In2Al2NP3 (space group P3m1) was studied in DFT (r2SCAN) (remark: doubtful: the result may have an error that comes from the set-up or the analysis), where its mean first-shell distance ⟨R⟩ for the In site equals 2.416 Å.